Computed values

HSE06+D3 run on Hf1 Sb1 Se6 Si1 (#2) finished: calculated minimum direct band gap = 1.61 eV, crystal density = 5.88 g/cm3
r²SCAN+rVV10 run on Ge5SiC4 (Imm2), at 9 GPa finished: electronic density of states near the Fermi level (within about 0.2 eV) = 0.159 states/eV per atom
HSE06 run on K2[B(OH)3](C2O4) (Pnma) finished: calculated minimum direct band gap = 5.38 eV, calculated band gap including spin-orbit coupling = 5.31 eV
HSE06+BSE run on Na2TiF6 (P-31m) finished: ground-state direct-exciton binding energy = 3.894 eV, photon energy of the first optically allowed exciton resonance = 4.028 eV, RI at 589 nm (incl. excitons) = 1.593 [observed: Na2TiF6 (hexagonal, P321): refractive index 1.412 (at 589 nm, along c)]
r²SCAN shifted to the HSE06 gap run on Ba2 Ce1 F8 (#12) finished: long-wavelength limit of the optical refractive index n∞ = 1.63, clamped-ion dielectric permittivity ε(∞) = 2.67, refractive index n (λ = 589 nm) = 1.66, birefringence in the long-wavelength limit = 0.030, double refraction for 589 nm light = 0.033, Abbe number = 35
HSE06 run on Ag1 In1 Ir1 Zr1 (#216), keeping the ZrIrCuIn lattice finished: frequency of the lowest Γ-point optical mode (negative values denote imaginary frequencies) = 93.68 cm^-1
r²SCAN run on Al1 Ir2 Mn2 Si1 Ti2 (#115) finished: DOS at the Fermi level (SOC included) = 0.07 per eV per atom, cohesive energy with SOC = 5.32 eV/atom
r²SCAN run on Ti3Au2Ga3 (Immm) finished: enthalpy of formation = -0.42 eV/atom
r²SCAN run on Ni1 Pt1 Si2 Sr1 (#119) finished: atomic volume = 17.6 Å3/atom
r²SCAN+U run on Ca3 Mn2 O14 Si4 (#15), calculated at 600 K finished: κ_lat (a axis) = 1.5 W m-1 K-1, κL along b = 1.7 W m-1 K-1, c-axis phonon thermal conductivity kph = 1.2 W m-1 K-1
r²SCAN run on non-crystalline Zn27.6Si12.1In3.4O56.9 (remark: a learned potential made the glass) finished: static dielectric constant ε0 = 9.763
r²SCAN run on Zr4CoSi (P4/mcc) finished: number of 4d electrons per zirconium atom in filled states = 3.1, band center ε_4d − EF of occupied Zr states = -1.55 eV, number of 3d electrons per cobalt atom in filled states = 7.9, band center ε_3d − EF of occupied Co states = -1.87 eV, number of 3p electrons per silicon atom in filled states = 3.0, band center ε_3p − EF of occupied Si states = -2.87 eV
r²SCAN+rVV10 run on C11H12Cl2N2OS (#2) finished: enthalpy of formation = -0.17 eV/atom
r²SCAN run on Ir3 La2 Pt1 Sb4 (#115) finished: interband contribution to ε2 at 3 eV = 10, interband contribution to ε2 at 5 eV = 8.5
DD-r²SCANH run on In2GaN3 (P-3m1), at 15 GPa finished: calculated bandgap = 2.17 eV
r²SCAN+rVV10 run on RhVSe4 (Pmn21) finished: enthalpy of formation = -0.68 eV/atom
r²SCAN run on Ag1 Ir2 Sc3 (#65), keeping the Sc3Ir2Cu lattice finished: mean nearest-neighbour (NN) spacing = 2.753 Å, ⟨dNN⟩ (Ag site, 8-fold coordination) = 2.827 Å
r²SCAN run on Ba3Yb2O5Te (P4/mmm) finished: number of 5p electrons per barium atom in filled states = 5.9, mean energy of the filled barium 5p states measured from the valence band edge = -12.29 eV, number of 5d electrons per ytterbium atom in filled states = 1.3, mean energy of the filled ytterbium 5d states measured from the valence band edge = -3.10 eV, number of 4f electrons per ytterbium atom in filled states = 13.1, mean energy of the filled ytterbium 4f states measured from the valence band edge = -1.86 eV
r²SCAN+U+rVV10 run on Br2 O2 Sc1 V1 (#25) finished: number of 4p electrons per bromine atom in filled states = 5.4, mean energy of the filled bromine 4p states measured from the valence band edge = -2.38 eV
r²SCAN+rVV10 run on protactinium(V) fluoride (#87) finished: band gap pressure coefficient = -17.5 meV/GPa, calculated volumetric deformation potential of the energy gap = 0.41 eV, calculated direct-gap volume deformation potential aV = 0.33 eV, B = 23.7 GPa
r²SCAN run on Au3 In1 Sn2 (#139) finished: number of 5d electrons per gold atom in filled states = 9.6, band center ε_5d − EF of occupied Au states = -4.85 eV, number of 5s electrons per indium atom in filled states = 1.5, band center ε_5s − EF of occupied In states = -5.11 eV, number of 5p electrons per indium atom in filled states = 1.8, band center ε_5p − EF of occupied In states = -3.76 eV
r²SCAN+U+rVV10 run on Cl6 I1 Se6 W1 (#2) finished: shortest Se–Se bond length = 2.29 Å, nearest-neighbour bond length d(W–Cl) = 2.33 Å, nearest-neighbour bond length d(Se–I) = 2.76 Å
r²SCAN run on Fe1 In2 Ni1 Rh4 (#123) finished: enthalpy of formation = -0.28 eV/atom
r²SCAN run on MgZn3Te4 (P-4m2) finished: atomic volume = 29.8 Å3/atom
LDA run on In3Ga4P7 (R3m), neutral Ga-on-P antisite (site 7 of 7), 42-atom cell, from the pure elements (remark: doubtful: it includes the strain energy of another functional's geometry) finished: E_f = 2.02 eV
r²SCAN run on CrB-type NbB (Cmcm) finished: compliance coefficient S11 (0 K) = 2.37 1/TPa, compliance coefficient S22 (0 K) = 2.06 1/TPa, compliance coefficient S33 (0 K) = 2.11 1/TPa, compliance coefficient S12 (0 K) = -0.47 1/TPa, compliance coefficient S13 (0 K) = -0.61 1/TPa, compliance coefficient S23 (0 K) = -0.31 1/TPa
r²SCAN+rVV10 run on Ba2PtSe (R-3m), at 300 K finished: single-grain lattice thermal conductivity κl (a axis, 100 nm grain) = 2.3 W m-1 K-1, b-axis κph within one 100 nm crystallite = 2.3 W m-1 K-1, κL ∥ c (within one 100 nm grain) = 2.1 W m-1 K-1
rev-vdW-DF2 run on MnFeS2 (P-4m2), -1.5% biaxial strain in the (001) plane, other dimensions held (remark: not the ground state; doubtful) finished: electronic density of states near the Fermi level (within about 0.2 eV) = 0.781 states/eV per atom, average band velocity magnitude at EF = 1.616 10⁵ m/s, spin polarization around the Fermi energy = -47.38 %, highest spin moment of any atom = 2.353 μB, E_MCA (positive: easy axis, negative: easy plane) = -0.019 meV/atom, volumetric magnetocrystalline anisotropy Kmc (positive for easy axis, negative for easy plane) = -0.183 MJ/m³
r²SCAN+rVV10 run on Fr3 O3 Sc1 (#12) finished: Vzz(Sc) = 5.77 ×10²¹ V/m², EFG asymmetry (Sc) = 0.34, modulus of the scandium nuclear quadrupole coupling e²Qq/h = 30.7 MHz, max. NQR freq. (Sc) = 6.50 MHz
r²SCAN run on Ge2 Te2 Zr5 (#64) finished: average Bader volume of Zr = 16.4 Å3, average Bader volume of Ge = 23.0 Å3, average Bader volume of Te = 32.3 Å3
HSE06 run on 4H-carborundum (#186), Sc–Sc defect pair (Sc_{Si}–Sc_{Si}) finished: ε(0/1-) − Ev = 0.48 eV, Ec − ε(0/1-) = 2.66 eV, ε(1-/2-) − Ev = 0.93 eV, Ec − ε(1-/2-) = 2.21 eV
r²SCAN run on Al2 Ni5 Zn1 (#65) finished: C44 = 121 GPa, C55 = 140 GPa, C66 = 144 GPa